{"formula": "Ba2Rh3PdSn4", "sg": "#115", "xc": "r²SCAN", "Poisson's ratio ν": 0.41, "crystal density [g cm⁻³]": 8.17, "incompressibility K [GPa]": 86.7, "longitudinal sound velocity [km s⁻¹]": 3.63}
{"formula": "Sr2Ag7Ga", "sg": "#115", "xc": "r²SCAN", "Poisson's ratio ν": 0.43, "crystal density [g cm⁻³]": 7.22, "incompressibility K [GPa]": 55.0}
{"formula": "Sr2Au3Ga4Al", "sg": "P-4m2", "xc": "r²SCAN", "Poisson's ratio ν": 0.34, "crystal density [g cm⁻³]": 8.43, "incompressibility K [GPa]": 75.3, "longitudinal sound velocity [km s⁻¹]": 3.62}